trigonal MgCa2F6 (space group P-31m, No. 162) was studied in r2SCAN, where its mean atomic volume equals 13.4 A^3/atom.
trigonal Mg2CdO3 (space group P-3m1, No. 164) was studied in r2SCAN, where its theoretical density equals 5.49 g/cc, its signed distance to the hull of all other phases (positive above) equals 53 meV per atom and its cohesive energy per atom equals 4.52 eV atom⁻¹.
Within r2SCAN+rVV10, the B-terminated aluminium diboride-type ZrB2(0001)/Cu(111) interface is found to have an ideal work of separation of 4.13 J/m^2, an interfacial work of adhesion (bounded above by 2γ of the metal) of 3.71 J/m^2, an equilibrium wetting angle θeq of 0 degrees and an equilibrium interfacial distance d0 of 1.84 Å.
Within SevenNet-0 (machine-learned potential), In4AlGaN6 (space group Pm) is found to have a longitudinal acoustic velocity (polycrystalline average) of 5.932 km/s, a vt (polycrystal) of 3.155 km/s and a θD from the mean sound velocity of 431.7 K.
Within r2SCAN+rVV10, amorphous Si0.78La0.22O1.046N0.563 (remark: a learned potential made the glass) is found to have a mass per unit volume of 3.65 g/cc.
tetragonal La4Ag3Au (space group P4/mmm, No. 123) (at p = 2 GPa) was studied in LAK, where its calculated band gap Eg equals 0.00 eV.
tetragonal TiCuSiP (space group P4/nmm, No. 129) was studied in r2SCAN, where its main component Vzz of the EFG tensor at Ti equals 0.20 ×10²¹ V/m², its (Vxx − Vyy)/Vzz at the Ti site equals 0.00, its magnitude of the Ti quadrupole coupling constant equals 1.20 MHz, its highest-frequency Ti NQR line equals 0.257 MHz, its main component Vzz of the EFG tensor at Cu equals 2.20 ×10²¹ V/m² and its (Vxx − Vyy)/Vzz at the Cu site equals 0.00.
monoclinic HfZr2Pd4As4 (space group Pm, No. 6) was studied in HSE06 + spin-orbit coupling, where its intrinsic S at room temperature equals -4 μV K⁻¹, its intrinsic S at 600 K equals -2 μV K⁻¹ and its intrinsic S at 900 K equals 2 μV K⁻¹.
orthorhombic Bi2O2S (space group Pnnm, No. 58) (biaxial ε∥ = +0.5%, (100) plane) was studied in HSE06, where its maximum first-shell O–neighbour separation r_max equals 2.427 Å.
Within r2SCAN with HSE06 band edges, Mn on Y's site in Sr6Y2Al4O15 (space group C2) is found to have a zero-phonon line (ZPL) for hole capture at q = -1 of 2.86 eV, a lattice relaxation energy for hole capture by the -1 charge state of 1.40 eV, an average phonon energy for hole capture in charge state -1 of 56 meV, a S (Huang–Rhys, lower bound) for h⁺ capture at q = -1 of 25.1, a classical hole capture barrier (q = -1) of 0.38 eV and a luminescence peak if a centre of charge -1 captures a hole radiatively of 1.46 eV.
monoclinic Rb2OsBr4Cl2 (space group C2/m, No. 12) was studied in r2SCAN+rVV10, where its TN equals 45 K, its mean-field ordering temperature equals 64 K, its paramagnetic Curie temperature θp equals -71 K, its magnon bandwidth equals 17 meV, its fastest spin-wave speed equals 13 km/s and its lowest magnon velocity equals 6.5 km/s.
Within HSE06, hexagonal Ba3RuN3(0001) surface (space group P63/m, No. 176) (8.2 Å thick film) (remark: doubtful: it includes the strain energy of another functional's geometry) is found to have a surface energy of 0.50 J/m^2.
amorphous Fe74Nb11B15 was studied in r2SCAN (remark: a learned potential made the glass), where its vibrational specific heat (harmonic, T = 500 K) equals 0.446 J g⁻¹ K⁻¹ and its vibrational specific heat (harmonic, T = 600 K) equals 0.453 J g⁻¹ K⁻¹.
Within PBEsol+DMFT at 600 K with a fixed double counting, paramagnetic, orthorhombic Ni3Pd5Ag (space group Cmmm, No. 65) is found to have a paramagnetic DMFT band gap of 0.0 eV, a max. local √⟨m_z²⟩ (DMFT) of 1.07 μB and a largest PM-state long-lived site magnetic moment along one axis calculated with DMFT of 0.72 μB.
Within r2SCAN+rVV10, triclinic C13H13Cl3N2OPt (space group P-1, No. 2) is found to have an E_hull of 231 meV per atom, a cohesive energy per atom of 4.83 eV atom⁻¹, a theoretical density of 2.36 g/cc and a formation energy E_f calculated with spin–orbit coupling (SOC) of -0.193 eV atom⁻¹.
orthorhombic YMnAl3 (space group Pnma, No. 62) was studied in r2SCAN, where its compression modulus equals 78 GPa.
hexagonal Sr5(AsO4)3F(0001) surface (space group P63/m, No. 176) (terminated by half a plane of Sr over 3 O) was studied in r2SCAN, where its out-of-plane displacement of outer strontium atoms (positive away from the slab centre) equals -0.27 Å.
triclinic CuHgF3 (space group P-1, No. 2) was studied in r2SCAN, where its net magnetization equals 0.00 μ_B/atom.
Within r2SCAN, BaO (space group P63/mmc) is found to have a shear modulus of 22 GPa and a Young's modulus of 59 GPa. Experimentally, BaO (rock salt, Fm-3m) has a shear modulus of 35.55 GPa (single crystal, 298 K, Hill average from single-crystal constants, ultrasonic pulse).
Within r2SCAN+rVV10, tetragonal ZnBeTe2 (space group I-42d, No. 122) is found to have an elastic constant C11 of 87.5 GPa, an elastic constant C12 of 41.8 GPa, an elastic constant C13 of 41.4 GPa, an elastic constant C33 of 84.7 GPa, an elastic constant C44 of 42.3 GPa and an elastic constant C66 of 42.8 GPa.
Within HSE06, trigonal Sc4In2O9 (space group P-3c1, No. 165) is found to have a calculated band gap Eg of 5.43 eV.
Within HSE06 + spin-orbit coupling, electrons in the conduction band of orthorhombic BaYCuSeS2 (space group Cmcm, No. 63) is found to have a S (600 K, doping 1e+18 cm⁻³) of -527 μV K⁻¹, a S (600 K, doping 1e+19 cm⁻³) of -331 μV K⁻¹ and a S (600 K, doping 1e+20 cm⁻³) of -150 μV K⁻¹.
Within r2SCAN, tetragonal Cu4CrSe4 (space group I-42m, No. 121) is found to have a number of 3d electrons per copper atom in filled states of 9.7, a centre of gravity of the occupied Cu 3d states with respect to the Fermi energy of -2.47 eV, a number of 3d electrons per chromium atom in filled states of 5.0, a centre of gravity of the occupied Cr 3d states with respect to the Fermi energy of -2.24 eV, a number of 4p electrons per selenium atom in filled states of 4.8 and a centre of gravity of the occupied Se 4p states with respect to the Fermi energy of -3.88 eV.
LiAu2Si (space group Fm-3m) was studied in PBEsol, where its compression modulus equals 111 GPa.